When the Y-Cu-Ga-Al compound YCuGa<sub>2</sub>Al in I-4m2 is calculated with r2SCAN, the shortest Ga–Ga distance is 2.43 Å, the d<sub>NN</sub>(Cu–Ga) is 2.51 Å, the d<sub>NN</sub>(Ga–Al) is 2.51 Å and the d<sub>NN</sub>(Y–Ga) is 3.10 Å.

We ran r2SCAN+rVV10 on Ga<sub>2</sub>Mg<sub>2</sub>Se<sub>2</sub>S<sub>3</sub> in P-3m1 (300 K) and found that its phonon frequency at which cumulative κ<sub>lat</sub> reaches 50% of the total is 65 cm-1 and its phonon frequency at which cumulative κ<sub>lat</sub> reaches 90% of the total is 131 cm-1.

When CrCa<sub>2</sub>SbO<sub>6</sub> in P2<sub>1</sub>/m (600 K) is calculated with r2SCAN+U, the third-order force as a percentage of the second-order force for classical thermal displacements is 21, the 4ph percentage of the scattering rate of heat-carrying modes is 14 and the percentage of lattice thermal conductivity from wave-like tunnelling is 21.

When In substituting for Pt (next to 6 Se) in a sheet of Pt2SSe3 (1 in 12) is calculated with r2SCAN+rVV10 (remark: doubtful), the work function Φ is 6.15 eV.

When Bi<sub>2</sub>V<sub>3</sub>P<sub>6</sub>O<sub>24</sub> in P1 is calculated with r2SCAN+U, the elastic modulus c<sub>45</sub> is -1.0 GPa, the elastic modulus c<sub>46</sub> is 1.4 GPa and the elastic modulus c<sub>56</sub> is 4.7 GPa.

When the La-Mg-Zn compound La<sub>3</sub>Mg<sub>2</sub>Zn in Cmmm is calculated with r2SCAN, the average Bader volume per La atom is 30.4 Å³, the average Bader volume per Mg atom is 27.7 Å³ and the average Bader volume per Zn atom is 30.9 Å³.

When Y4Mg3Ru2 in P2/m is calculated with r2SCAN, the ε<sub>2</sub>^inter(3 eV) is 11 and the ε<sub>2</sub>^inter(5 eV) is 4.7.

We ran r2SCAN+rVV10 on C<sub>7</sub>H<sub>15</sub>NO<sub>4</sub> in P2<sub>1</sub> and found that its effective mass of electrons at an angle of 17° to the crystallographic a axis is 22 m₀, its electron effective mass along the b axis is 25 m₀ and its electron mass 17° off the ab-plane normal is 28 m₀.

We ran r2SCAN with the coupling to phonons on the titanium zinc nitride Ti<sub>2</sub>ZnN in Cmcm and found that its γ (r2SCAN, with SOC correction if any) is 6.62 mJ/(mol K²).

When CoCu2GeAs3 in Imm2 is calculated with r2SCAN+rVV10, the calculated density is 6.32 g/cc, the energy above the convex hull of competing phases is 258 meV/atom, the cohesive energy is 3.70 eV per atom and the DOS at the Fermi level is 0.36 per eV per atom.

When InS (indium monosulfide) in R-3m is calculated with r2SCAN+SOC, the S<sub>a</sub> (undoped, 600 K) is -864 uV/K, the S<sub>a</sub> (undoped, 900 K) is -578 uV/K and the Seebeck coefficient along c at zero doping and T = 900 K is 24 uV/K.

We ran r2SCAN+rVV10 on the hafnium titanium selenide HfTiSe<sub>4</sub> in P2/m and found that its layer exfoliation energy is 19.7 meV Å⁻² and its E<sub>exf</sub> (no vdW term) is 4.5 meV Å⁻².

When the cobalt vanadium oxide CoVO<sub>4</sub> in Cmcm is calculated with r2SCAN+U, the enthalpy of formation is -1.81 eV per atom.

We ran r2SCAN on the Nb-Be-Ga compound Nb<sub>3</sub>Be<sub>3</sub>Ga<sub>2</sub> in Cmcm and found that its DOS at E<sub>F</sub> is 0.28 per eV per atom.

When AgPSe in Pnma is calculated with r2SCAN+SOC (remark: The undoped crystal's own electrons and holes change the coefficient by 10 μV/K or more up to 10²⁰ per cm³ at 300 K, up to 10²⁰ at 600 K and up to 10²¹ at 900 K, and the second set's often at heavier doping and lower temperature too. Those values, of which some even have their sign reversed, hang on the overlap, and on giving electrons and holes the same relaxation time. r2SCAN can close a real gap), the S (undoped, τ ∝ 1/DOS, 600 K) is -19 uV/K and the S (undoped, τ ∝ 1/DOS, 900 K) is -44 uV/K.

We ran r2SCAN+rVV10 on Ca3BiAs in Pmmn and found that its ω<sub>max</sub> is 256 cm-1, its first moment of the normalized phonon density of states is 136 cm-1, its Debye temperature θ<sub>D</sub> from the average phonon frequency is 260 K, its widest phononic band gap is 0 cm-1, its vibrational energy at 0 K is 25.2 meV/atom and its specific isochoric heat capacity c<sub>v</sub> at T = 298 K is 0.296 kJ/(kg K).

We ran r2SCAN on the Mg-In-Sn compound Mg<sub>3</sub>In<sub>12</sub>Sn in P4/mmm and found that its density of states at the Fermi energy including spin-orbit interaction is 0.40 per eV per atom.

When FeTaO4 in C2/m is calculated with r2SCAN+U, the calculated lowest direct bandgap is 2.92 eV and the calculated E<sub>g</sub> (with SOC) is 2.82 eV.

We ran r2SCAN on ScMg6Ag in P4/mmm and found that its absorption cross section per unit volume of a small sphere in water from 400 to 700 nm is 14 μm²/μm³ and its absorption cross section per unit volume of a small sphere in water from 700 to 1350 nm is 3.4 μm²/μm³.

We ran r2SCAN+rVV10 on the rubidium potassium copper antimonide Rb<sub>3</sub>K<sub>2</sub>CuSb<sub>2</sub> in R-3m and found that its average volume per atom is 36.7 Å^3/atom.

When neutral Zr<sub>Ag</sub> in Zr-Ag-Zn compound ZrAgZn<sub>2</sub> in P4/mmm (simulation box of 32 atoms) is calculated with HSE03, the DOS within ~0.4 eV of E<sub>F</sub> is 0.490 states/eV per atom.

We ran PBEsol on the barium ruthenium rhodium phosphide BaRuRhP<sub>2</sub> in I-4m2 and found that its softest optical mode frequency at q = 0 (negative if unstable) is 79.98 cm-1, its phonon-limited basal-plane resistivity at 300 K is 26.35 uOhm cm, its phonon-limited electrical resistivity ρ<sub>c</sub> at 300 K is 65.23 uOhm cm, its electron-phonon interaction constant lambda is 0.367 and its electron mean free path (EMFP) at 300 K is 6.586 nm.

We ran HSEsol on the (010) facet of V-Ir compound V<sub>5</sub>Ir in Cmmm (12.5 Å thick) and found that its DOS within ~0.2 eV of E<sub>F</sub> is 0.691 states/eV per atom.

We ran HSE06 on Cl<sub>O</sub> in a-Al<sub>25</sub>Hf<sub>12.5</sub>O<sub>62.5</sub> (avg. over sites) (remark: this method missed its lab check; a learned potential made the glass; only 2 of 6 sites gave a value) and found that its vertical (Franck–Condon) 0 → +1 transition level above the VBM is 3.10 eV, its vertical CTL (0 → +1) depth from the CBM is 2.84 eV, its vertical (Franck–Condon) 0 → -1 transition level above the VBM is 6.05 eV, its vertical CTL (0 → -1) depth from the CBM is -0.12 eV, its vertical (Franck–Condon) -1 → 0 transition level above the VBM is 3.41 eV and its vertical CTL (-1 → 0) depth from the CBM is 2.52 eV.

When the rubidium thallium bromide Rb<sub>2</sub>Tl<sub>3</sub>Br<sub>5</sub> in C2/m is calculated with HSE06, the calculated lowest direct bandgap is 3.49 eV, the calculated E<sub>g</sub> (with SOC) is 3.19 eV and the calculated minimum direct band gap with spin-orbit coupling is 3.31 eV.

We ran r2SCAN on Ca3Au2AgTl3 in P-62m (+1.5% biaxial strain in the (0001) plane) and found that its mean in-plane stress (negative in compression) is 1.468 GPa.

We ran N12 on Ga<sub>Sb</sub> in strontium antimonide Sr<sub>2</sub>Sb in I4/mmm (substitution level 1/10) (remark: doubtful: the moment doesn't fit the electron count, so bands are partly filled on this k-mesh) and found that its calculated energy gap between occupied and unoccupied states is 0.000 eV.

We ran optB88-vdW on GeSiS<sub>4</sub> in I-4 (remark: doubtful: it relaxed to a cell whose proportions differ from the given one's by over 8%) and found that its hole conductivity effective mass (directional harmonic mean) is 1.171 m₀.

When Ag2GaCrF8 in Cmmm is calculated with r2SCAN+U, the conduction-band density-of-states effective mass is 0.44 m₀, the effective density of states at the conduction band edge at 300 K is 7.3e+18 cm⁻³, the energy separation to the next conduction band of the same spin is 0.38 eV, the energy of the opposite-spin conduction band minimum above the CBM is 0.04 eV, the hole eff. mass is 4.8 m₀ and the m<sub>h</sub>* (DOS) is 6.2 m₀.

When antiperovskite Ca<sub>3</sub>GeN is calculated with r2SCAN, the calculated density is 3.11 g/cc, the energy above the convex hull of competing phases is -4 meV/atom and the DOS at the Fermi level is 0.59 per eV per atom.

We ran PBEsol on the cesium rubidium sulfide CsRbS in R-3m and found that its softest optical mode frequency at q = 0 (negative if unstable) is 42.41 cm-1, its direction-averaged optical dielectric constant is 3.466, its mean κ<sub>lat</sub> (T = 300 K) is 1.244 W/(m K), its lattice thermal conductivity κ<sub>⊥</sub> (normal to c) at 300 K is 1.252 W/(m K), its phonon thermal conductivity along the c-axis at 300 K is 1.228 W/(m K) and its isotopically pure lattice thermal conductivity κ<sub>pure</sub> at 300 K, averaged over x, y and z is 1.245 W/(m K).

We ran r2SCAN on GaS (gallium(II) sulfide) in R-3m and found that its calculated density is 3.75 g/cc, its energy above the convex hull of competing phases is 5 meV/atom and its cohesive energy is 3.67 eV per atom. In experiments on GaS (P63/mmc), the density is 3910 kg/m³.